With r2SCAN+rVV10, we obtain for BaScBi2 in C2/m a plasma frequency of 2.80 eV, a rms Fermi velocity of 6.41 ×10⁵ m/s, a resistivity times mean free path of 49.9 ×10⁻¹⁶ Ω m², a lowest plasma frequency of 0.74 eV, a highest plasma frequency of 4.64 eV and a resistivity times mean free path along best axis of 21.2 ×10⁻¹⁶ Ω m².

With r2SCAN, we obtain for YPt2Cu2 in I4/mmm a plasma frequency of 4.34 eV, a rms Fermi velocity of 6.61 ×10⁵ m/s, a resistivity times mean free path of 18.9 ×10⁻¹⁶ Ω m², a lowest plasma frequency of 3.64 eV, a highest plasma frequency of 4.65 eV and a resistivity times mean free path along best axis of 17.5 ×10⁻¹⁶ Ω m².